DFT results

At the r2SCAN with HSE06 band edges level, an indium-site vacancy (V_In) in InMg2CuS4 (I-42m) (growth conditions giving the lowest defect formation energy) (remark: further charges may be stable) shows a formation energy with Fermi level at valence band top (charge -3) of 7.71 eV. According to r2SCAN with HSE06 band edges, an oxygen-site vacancy (V_O) in Ga2Y4O9 (P2_1/c) (Wyck. 4e, frac. coords 0.32 0.73 0.39, defect's lowest-energy growth limit) (remark: further charges may be stable) has a formation energy with Fermi level at valence band top (charge +2) of -5.63 eV, a formation energy with Fermi level at valence band top (charge +1) of -2.08 eV and a formation energy with Fermi level at valence band top (charge 0) of 0.16 eV. According to r2SCAN with HSE06 band edges, a substitutional nitrogen impurity at the oxygen site (N_O) in clinobarylite (Be2BaSi2O7) (lattice site 2a (0 0.78 0.41), growth environment most favourable for its incorporation) has a formation energy with Fermi level at valence band top (charge +2) of 0.26 eV, a formation energy with Fermi level at valence band top (charge 0) of 2.15 eV and a formation energy with Fermi level at valence band top (charge -1) of 4.91 eV. According to r2SCAN with HSE06 band edges, interstitial lithium (Li_i) in Ta3LiO8 (C2/c) (growth conditions giving the lowest defect formation energy) (remark: further charges may be stable) has a formation energy with Fermi level at valence band top (charge +1) of -3.42 eV. At the r2SCAN with HSE06 band edges level, Cl on O's site in MoO3 (P63/m) (site 6h at 0.01 0.28 0.25, in equilibrium with the phases into which the crystal would decompose) (remark: further charges may be stable) shows a formation energy with Fermi level at valence band top (charge +1) of -0.58 eV and a formation energy with Fermi level at valence band top (charge 0) of 2.22 eV. At the r2SCAN with HSE06 band edges level, a substitutional arsenic impurity at the sulfur site (As_S) in Cu3PSe2S2 (Pmn2_1) (growth conditions giving the lowest defect formation energy) shows a formation energy with Fermi level at valence band top (charge 0) of 1.36 eV and a formation energy with Fermi level at valence band top (charge -1) of 1.51 eV. At the r2SCAN with HSE06 band edges level, a hydrogen interstitial defect (H_i) in Hg2AsO4F (C2/c) (chemical potential limit: equilibrium with host decomposition phases) shows a formation energy with Fermi level at valence band top (charge +1) of -1.18 eV and a formation energy with Fermi level at valence band top (charge 0) of 1.00 eV. According to r2SCAN with HSE06 band edges, a substitutional phosphorus impurity at the chromium site (P_Cr) in Cr2GaRbO8 (C2/m) (chemical potential limit: equilibrium with host decomposition phases) has a formation energy with Fermi level at valence band top (charge +1) of 1.71 eV, a formation energy with Fermi level at valence band top (charge 0) of 1.48 eV and a formation energy with Fermi level at valence band top (charge -1) of 3.03 eV.